Computed values

At the r²SCAN level, intermetallic Y3Rh2Ir (P4/mmm) shows an average atomic basin volume of yttrium from Bader analysis of 14.2 Å³, an average atomic basin volume of rhodium from Bader analysis of 25.2 Å³ and an average atomic basin volume of iridium from Bader analysis of 26.8 Å³. According to r²SCAN+U, RaCoTeO6 (C2) has an average atomic basin volume of radium from Bader analysis of 29.8 Å³, an average atomic basin volume of cobalt from Bader analysis of 6.8 Å³, an average atomic basin volume of tellurium from Bader analysis of 8.8 Å³ and an average atomic basin volume of oxygen from Bader analysis of 14.7 Å³. According to r²SCAN+rVV10, RbCeAgSe3 (Cmcm) has an average atomic basin volume of rubidium from Bader analysis of 27.7 Å³, an average atomic basin volume of silver from Bader analysis of 20.9 Å³, an average atomic basin volume of cerium from Bader analysis of 19.4 Å³ and an average atomic basin volume of selenium from Bader analysis of 34.5 Å³. At the r²SCAN level, Pd8InSn2 (C2/m) shows an average atomic basin volume of palladium from Bader analysis of 16.7 Å³, an average atomic basin volume of indium from Bader analysis of 15.3 Å³ and an average atomic basin volume of tin from Bader analysis of 15.7 Å³. At the r²SCAN level, intermetallic CaPd2Ga (P63/mmc) shows an average atomic basin volume of calcium from Bader analysis of 13.7 Å³, an average atomic basin volume of palladium from Bader analysis of 23.0 Å³ and an average atomic basin volume of gallium from Bader analysis of 17.6 Å³. According to r²SCAN, intermetallic TiTa5 (Cmmm) has an average atomic basin volume of titanium from Bader analysis of 11.5 Å³ and an average atomic basin volume of tantalum from Bader analysis of 19.2 Å³. According to r²SCAN+U, CaScPuO6 (calcium scandium plutonium oxide) (P-31c) has an average atomic basin volume of calcium from Bader analysis of 12.5 Å³, an average atomic basin volume of scandium from Bader analysis of 8.6 Å³, an average atomic basin volume of plutonium from Bader analysis of 13.0 Å³ and an average atomic basin volume of oxygen from Bader analysis of 15.3 Å³. At the r²SCAN level, KNOF2 (Pnma) shows an average atomic basin volume of potassium from Bader analysis of 19.3 Å³, an average atomic basin volume of nitrogen from Bader analysis of 9.6 Å³, an average atomic basin volume of oxygen from Bader analysis of 15.8 Å³ and an average atomic basin volume of fluorine from Bader analysis of 16.7 Å³.